Task: estimate the DFT (r2SCAN) result for CeAlSi2 [P-3m1].
Answer: crystal density 4.45 g/cm^3, ΔE vs. competing phases -7 meV/atom, cohesive energy 4.76 eV per atom and electronic density of states at the Fermi level N(EF) 0.41 per eV per atom